C6H14Se5 (C2), at p = 3 GPa by LDA => conduction-band effective mass 0.88 m₀
GaAlAsSb (P3m1), at 8 GPa by r2SCAN => volume 23.3 Å3/atom